r2SCAN+rVV10 gives La–Hf–O glass (22.6 at.% La, 14.5 at.% Hf and 62.9 at.% O) (remark: a learned potential made the glass; this method failed its lab check; its conductivities tend to be low) an Allen-Feldman thermal conductivity at 300 K of 0.740 W/(m K) and a heat diffusivity at 300 K of 0.333 mm²/s. r2SCAN+rVV10 gives Ti–Nb–Pb–O glass (28.5 at.% Ti, 3 at.% Nb, 2 at.% Pb and 66.5 at.% O) (remark: a learned potential made the glass; this method failed its lab check; its conductivities tend to be low) an Allen-Feldman thermal conductivity at 300 K of 1.08 W/(m K) and a heat diffusivity at 300 K of 0.421 mm²/s. r2SCAN+rVV10 predicts that Si–Y–La–O glass (19.2 at.% Si, 10.8 at.% Y, 6.1 at.% La and 63.8 at.% O) (remark: a learned potential made the glass; this method failed its lab check; its conductivities tend to be low) has an Allen-Feldman thermal conductivity at 300 K of 0.670 W/(m K) and a heat diffusivity at 300 K of 0.327 mm²/s. r2SCAN+rVV10 gives Al–Si–O glass (36.2 at.% Al, 3.1 at.% Si and 60.6 at.% O) (remark: a learned potential made the glass; this method failed its lab check; its conductivities tend to be low) an Allen-Feldman thermal conductivity at 300 K of 1.55 W/(m K) and a heat diffusivity at 300 K of 0.622 mm²/s. r2SCAN+rVV10 predicts that BN glass (atomic ratio B:N = 71:29, ρ = 2.458 g/cm³) (remark: a learned potential made the glass; this method failed its lab check; its conductivities tend to be low) has an Allen-Feldman thermal conductivity at 300 K of 1.72 W/(m K) and a heat diffusivity at 300 K of 0.732 mm²/s. r2SCAN+rVV10 predicts that amorphous Ge41Sb25Se34 (remark: a learned potential made the glass; this method failed its lab check; its conductivities tend to be low) has an Allen-Feldman thermal conductivity at 300 K of 0.179 W/(m K) and a heat diffusivity at 300 K of 0.125 mm²/s. r2SCAN+rVV10 gives SiC:H glass (42 at.% Si, 41 at.% C and 17 at.% H, ρ = 1.916 g/cm³) (remark: a learned potential made the glass; this method failed its lab check; its conductivities tend to be low) an Allen-Feldman thermal conductivity at 300 K of 0.763 W/(m K) and a heat diffusivity at 300 K of 0.493 mm²/s.